DFT results

## CaLaIrCu (No. 38)
GGA-PBEsol results
K$_0$: 67 GPa

## WPd$_8$ (No. 139)
r²SCAN results
DOS within ~0.2 eV of E$_F$: 0.681 states/eV per atom
Voigt–Reuss–Hill shear modulus: 73.19 GPa
Young's modulus E in the Hill approximation: 196.2 GPa
second-order elastic constant C$_{11}$: 318.7 GPa
second-order elastic constant C$_{12}$: 119.5 GPa
second-order elastic constant C$_{13}$: 174.6 GPa

## K2TaSbO6 (Fm-3m)
r²SCAN results
energy above the hull (EAH): 13 meV per atom
cohesive energy: 5.27 eV per atom
crystallographic density D$_x$: 6.31 g/cc
formation energy E$_f$ calculated with spin–orbit coupling (SOC): -2.338 eV per atom

## InSe(0001) (P6$_3$/mmc)/AlP(111)A
r2SCAN+rVV10 results
work of separation: 0.421 J/m^2
d$_{min}$ (film–substrate): 2.78 Å
dipole potential step across the interface: -0.513 eV

## KMnVCl$_6$ (No. 149)
r2SCAN+U+rVV10 results
K 3p PDOS per atom integrated over occupied states: 6.0
VBM-referenced center of mass of the occupied K 3p partial DOS: -12.13 eV
Mn 3d PDOS per atom integrated over occupied states: 5.2
VBM-referenced center of mass of the occupied Mn 3d partial DOS: -2.84 eV
V 3d PDOS per atom integrated over occupied states: 3.4
VBM-referenced center of mass of the occupied V 3d partial DOS: -2.02 eV

## KTl$_2$MgF$_5$ (No. 71)
HSE results
computed direct gap E$_g$^dir: 4.57 eV
computed energy gap including spin-orbit interaction: 4.27 eV
computed smallest same-k valence-to-conduction gap with SOC: 4.42 eV

## Ca2Zn7In (P-4m2)
r²SCAN results
unscreened Drude plasma frequency ħω_p: 6.53 eV
lowest principal unscreened plasma frequency: 5.90 eV
lowest volume plasmon energy E$_p$: 11.38 eV
plasmonic figure of merit −ε′/ε″ at 633 nm: 0.98
solar absorptivity of the opaque material: 27 %
T$_{vis}$ of a 10 nm film: 30 %

## La$_4$Re$_6$O$_{19}$ (No. 197)
r²SCAN results
ΔE$_f$: -2.5 eV per atom

## Ni$_5$O$_4$(AsO$_4$)$_2$ (No. 12), (100)-oriented surface
r²SCAN results
workfunction: 8.3 eV

## Ti$_8$SnGeN$_4$O$_2$ (No. 44), -2.4% (001) biaxial strain
HSE results
DOS within ~0.4 eV of E$_F$: 0.382 states/eV per atom

## Mg2Cr3VS8 (R-3m), at 300 K
r²SCAN results
lattice thermal conductivity: 6.6 W/(m K)
phonon thermal conductivity of the isotopically pure crystal: 6.6 W/(m K)
phonon thermal conductivity κ$_{ph}$ in grains of size 100 nm: 3.5 W/(m K)
lattice thermal diffusivity α$_L$: 3.4 mm²/s
isochoric heat capacity Cv: 1.92 MJ/(m³ K)
heat-capacity-weighted relative anharmonic linewidth (% of phonon frequency): 1.2

## Na$_2$YAsO$_4$ (No. 10)
GGA-PBEsol results
average distance from the As site to its 6 nearest neighbors: 2.215 Å

## MgF$_2$(100)/Mg$_2$NF(001) interface
r2SCAN+rVV10 with HSE06 band edges results
valence band discontinuity ΔE$_v$ (positive if higher in MgF$_2$): -4.95 eV
conduction band discontinuity ΔE$_c$ (positive if higher in MgF$_2$): 1.00 eV

## 3C-SiC, silicon-site chromium
r2SCAN with HSE06 band edges results
emission bandwidth at 300 K for electron capture by a center of charge +1: 0.43 eV

## LaMnRuC$_2$ (No. 119)
r2SCAN+SOC results
orbital magnetic moment of ruthenium with spins along c: 0.010 μ_B
local orbital moment on Ru for spin quantisation along the a axis: 0.009 μ_B

## Hf$_3$TiS$_8$ (No. 166), free-standing 2D crystal, 1 ML
rVV10 results
cleaving energy: 0.4 J/m^2

## CaSe(100)/BaMg$_2$Bi$_2$(0001) interface
r2SCAN+rVV10 with HSE06 band edges results
valence band discontinuity ΔE$_v$ (positive if higher in CaSe): -2.06 eV
conduction band discontinuity ΔE$_c$ (positive if higher in CaSe): 0.217 eV

## AmTaF7 (P21/m)
r²SCAN results
m(Am): 6.20 μ_B
m(Ta): 0.08 μ_B

## BiMnF$_6$ (No. 2)
r2SCAN+U+rVV10 results
crystallographic density D$_x$: 5.80 g/cc
energy relative to the most stable decomposition products: 37 meV per atom

## Li$_2$CaHfF$_8$ (No. 82)
HSE results
computed band gap E$_g$: 9.5 eV

## ZrNiGe$_2$ (No. 129)
r²SCAN results
logarithmic volume derivative of the magnetic moment: 1.61
bulk modulus: 131 GPa

## ZnSnBr4 (C2/c)
r2SCAN+rVV10 results
EFG tensor eigenvalue V$_{zz}$ for Zn: 1.72 ×10²¹ V/m²
η$_Q$(Zn): 0.51
Zn quadrupolar coupling constant C$_Q$ (absolute value): 5.08 MHz
highest nuclear quadrupole resonance frequency of zinc: 1.46 MHz
EFG tensor eigenvalue V$_{zz}$ for Sn: -6.52 ×10²¹ V/m²
η$_Q$(Sn): 0.14

## TiVFeCo (No. 216)
PBEsol+SOC results
DOS within ~0.2 eV of E$_F$: 0.983 states/eV per atom
maximum local spin moment: 1.052 μ_B
largest absolute orbital contribution to an atom's magnetic moment: 0.040 μ_B

## RbKCl2F2 (I4mm)
r²SCAN results
F 2p PDOS per atom integrated over occupied states: 5.8
VBM-referenced center of mass of the occupied F 2p partial DOS: -1.08 eV

## Na$_4$GaRh$_3$S$_8$ (No. 166)
r²SCAN results
valence-band separation E$_{v1}$ − E$_{v2}$: 0.00 eV

## alpha-Al2O3 (R-3c), Ge on Al's site next to N on O's site
PBE0 results
remark: Ge_Al–N_O(+4) may not be converged
trap level E$_t$ − E$_v$ (+2/+4): 0.90 eV

## LaMgON (No. 29)
r²SCAN results
high-frequency dielectric constant ε$_∞$: 5.25
ionic dielectric constant: 16.2
optical index n: 2.29
birefringence magnitude: 0.199
sub-gap reflectivity R: 0.154
electronic polarizability volume: 8.80 Å³ per formula unit

## Ba$_3$ReO$_5$Cl$_2$ (No. 63)
r²SCAN results
average QTAIM atomic volume of Ba: 25.9 Å3
average QTAIM atomic volume of Re: 11.3 Å3
average QTAIM atomic volume of O: 15.5 Å3
average QTAIM atomic volume of Cl: 33.2 Å3

## BaBe$_2$Ge$_2$O$_7$ (No. 31)
r²SCAN results
computed direct gap E$_g$^dir: 5.18 eV

## Ca(BF$_4$)$_2$ (No. 12), electrons in the conduction band
r2SCAN+SOC results
900 K Seebeck coefficient when doped to 1e+18 carriers per cubic centimeter: -602 μV/K
900 K Seebeck coefficient when doped to 1e+19 carriers per cubic centimeter: -404 μV/K
900 K Seebeck coefficient when doped to 1e+20 carriers per cubic centimeter: -214 μV/K
900 K Seebeck coefficient when doped to 1e+21 carriers per cubic centimeter: -70 μV/K

## Tl$_2$NpW$_3$O$_{12}$ (No. 166)
r2SCAN+U results
computed direct gap E$_g$^dir: 1.75 eV
computed energy gap including spin-orbit interaction: 1.49 eV

## BiSbTe$_2$Se$_2$ (No. 8), superlattice with 1/1 periodicity
GGA-PBEsol results
crystallographic density D$_x$: 6.419 g/cc
average nearest-neighbor distance: 2.709 Å
lattice parameter a: 16.38 Å
cell length b: 4.244 Å
c-axis lattice parameter: 5.908 Å
conventional-cell β: 110.5 °